Computed values

With PET-OMat-S (machine-learned potential), we obtain for ZrN (P63/mmc) a volume of the unit cell of 99.23 Å³, a number of atoms in the cell of 8 and a volume per atom of 12.40 Å³.

Calculations on B1 MgO with rev-vdW-DF2 yield a volume of the unit cell of 76.03 Å³ and a number of formula units Z of 4.